DFT results

[rVV10] Co2FeGa2Ir2Zn in P4mm (remark: doubtful: it includes the strain energy of another functional's geometry): E_f = -0.2 eV per atom
[PBEsol] Sr2InO3Cl in P4/nmm: hole conductivity effective mass (directional harmonic mean) = 0.849 m₀
[r²SCAN] La5Pd5Zn2 in C2/m: zinc electric field gradient (V_zz) = 8.06 ×10²¹ V/m², η_Q(Zn) = 0.43, Zn NQCC (absolute value) = 23.8 MHz, highest nuclear quadrupole resonance frequency of zinc = 6.90 MHz
[HSEsol] MoZr3 in Imma: density of states within about 0.4 eV of the Fermi energy = 0.766 states/eV per atom
[r2SCAN+U] C4Mn3O12Sr in R32: E_f = -2.0 eV per atom
[PET-OMat-S (machine-learned potential)] PdSi2Ti2 in P4/mbm: wavenumber of the lowest-lying optical phonon at the Brillouin zone centre (negative if imaginary) = 92.80 cm^-1
[r²SCAN] Cu2Ga2IrPdTi2 in P-4m2: Pd NQCC (absolute value) = 10.0 MHz, highest nuclear quadrupole resonance frequency of palladium = 3.01 MHz, gallium electric field gradient (V_zz) = -1.00 ×10²¹ V/m², η_Q(Ga) = 0.49, Ga NQCC (absolute value) = 4.14 MHz, highest nuclear quadrupole resonance frequency of gallium = 2.15 MHz
[r²SCAN] MoO6PaSc in P-31c: total magnon bandwidth W_mag = 23 meV
[r2SCAN+rVV10] Ba2CrS3 in Pnma: log-log slope of magnetic moment versus volume = 0.08, bulk modulus −V(∂P/∂V) = 47.2 GPa
[PBE0] hexagonal La2O3, Si_La–Zr_La complex (remark: the host may rearrange around Si_La–Zr_La(0)): transition level (2+/0) above E_v = 4.82 eV
[Boltzmann equation in r2SCAN+rVV10] NpO4Rb2 in I4/mmm (remark: without scattering by spins): highest-to-lowest directional ratio of lattice thermal conductivity κ_l at 300 K obtained by solving the BTE with r2SCAN force constants = 2.66, lattice thermal conductivity along the least conductive direction at 300 K (BTE, r2SCAN) = 2.10 W/(m·K), average κ_lat (r2SCAN+vdW, 300 K) = 4.42 W/(m·K)
[r²SCAN] Cd2Mg6Pd in P-62m: color coordinate L* = 92, a* (CIELAB colour) = -1, CIELAB b* = -1, CIELAB chroma = 2